Calculated properties

r²SCAN+rVV10 and r²SCAN run on MgCaSrAsP (Cmc21) finished: strongest Raman line = 185 cm-1, strongest Raman line percent of area = 30, strongest Raman line efficiency = 470 ×10⁻⁹ per cm per sr, total Raman efficiency = 1600 ×10⁻⁹ per cm per sr, mean electronic permittivity = 7.34
r²SCAN+rVV10 and r²SCAN run on SiAs4Se8 (F-43m) finished: strongest Raman line = 88 cm-1, strongest Raman line percent of area = 46, strongest Raman line efficiency = 86000 ×10⁻⁹ per cm per sr, total Raman efficiency = 190000 ×10⁻⁹ per cm per sr, mean electronic permittivity = 13.03
r²SCAN+rVV10 and r²SCAN run on Sn2SeS (Pmc21) finished: strongest Raman line = 156 cm-1, strongest Raman line percent of area = 18, strongest Raman line efficiency = 22000 ×10⁻⁹ per cm per sr, total Raman efficiency = 120000 ×10⁻⁹ per cm per sr, mean electronic permittivity = 13.86
r²SCAN run on Ca4Al6O12Te (I-43m) finished: strongest Raman line = 143 cm-1, strongest Raman line percent of area = 38, strongest Raman line efficiency = 62 ×10⁻⁹ per cm per sr, total Raman efficiency = 170 ×10⁻⁹ per cm per sr, mean electronic permittivity = 2.88
r²SCAN run on Zn4OS3 (P-43m) finished: strongest Raman line = 226 cm-1, strongest Raman line percent of area = 76, strongest Raman line efficiency = 180 ×10⁻⁹ per cm per sr, total Raman efficiency = 240 ×10⁻⁹ per cm per sr, mean electronic permittivity = 5.38
r²SCAN run on Zn3Ta2O8 (C2/c) finished: strongest Raman line = 823 cm-1, strongest Raman line percent of area = 26, strongest Raman line efficiency = 150 ×10⁻⁹ per cm per sr, total Raman efficiency = 590 ×10⁻⁹ per cm per sr, mean electronic permittivity = 4.15
r²SCAN run on ScCu2LaO2Se2 (P4mm) finished: strongest Raman line = 71 cm-1, strongest Raman line percent of area = 33, strongest Raman line efficiency = 1500 ×10⁻⁹ per cm per sr, total Raman efficiency = 4400 ×10⁻⁹ per cm per sr, mean electronic permittivity = 8.15
r²SCAN+rVV10 and r²SCAN run on AsO2 (Pnma) finished: strongest Raman line = 578 cm-1, strongest Raman line percent of area = 29, strongest Raman line efficiency = 270 ×10⁻⁹ per cm per sr, total Raman efficiency = 930 ×10⁻⁹ per cm per sr, mean electronic permittivity = 3.51
r²SCAN run on Sn2MgO3 (Pnma) finished: strongest Raman line = 84 cm-1, strongest Raman line percent of area = 14, strongest Raman line efficiency = 940 ×10⁻⁹ per cm per sr, total Raman efficiency = 6700 ×10⁻⁹ per cm per sr, mean electronic permittivity = 6.43